EV93 gives ordered Hf<sub>0.25</sub>Zr<sub>0.25</sub>Ti<sub>0.5</sub>FeIrGa in I-42m a DOS near E<sub>F</sub> (about ±0.4 eV) of 0.323 states/eV per atom.
DFT (r2SCAN) gives Cu<sub>4</sub>CaGe in F-43m an E<sub>hull</sub> of 135 meV/atom, an E<sub>coh</sub> per atom of 3.71 eV atom⁻¹ and a D<sub>calc</sub> of 6.93 g/cm³.
DFT (PBEsol) gives ordered Cd<sub>0.8</sub>Hg<sub>0.2</sub>S in I-4 a C<sub>13</sub> of 54.86 GPa, a C<sub>33</sub> of 73.78 GPa, a C<sub>44</sub> of 25.88 GPa, a Poisson's ratio (Voigt–Reuss–Hill average) of 0.371, a longitudinal wave velocity of the polycrystalline aggregate of 3.942 km s⁻¹ and an aggregate shear-wave velocity V<sub>S</sub> of 1.786 km s⁻¹.
r²SCAN+rVV10 shifted to the HSE06 gap predicts that UY<sub>3</sub>Na<sub>4</sub>Se<sub>8</sub> in R-3m has a refractive index perpendicular to the c axis at 589 nm of 2.22 and a refractive index for 589 nm light polarised parallel to the c-axis of 2.28.
DFT (r2SCAN) gives Cu<sub>3</sub>TlSe<sub>2</sub> in C2/m a bandgap pressure coefficient α<sub>P</sub> of -2.5 meV/GPa, a calculated hydrostatic deformation potential of the gap (dE_g/dlnV) of 0.11 eV, a calculated direct band gap deformation potential ∂E<sub>g</sub>,dir/∂ln V of -0.98 eV and an incompressibility K of 44.7 GPa.
r²SCAN+rVV10 predicts that Rb3Bi3UTe8 in R-3m has a magnitude of C<sub>Q</sub>(Bi) of 92.6 MHz and a highest Bi NQR frequency of 15.0 MHz.
DFT (PBEsol) predicts that BiRuV in F-43m has a volume of 19 A^3/atom.
DFT-LDA gives ordered YTe<sub>0.5</sub>S<sub>0.5</sub> in R-3m a volume of 23 A^3/atom.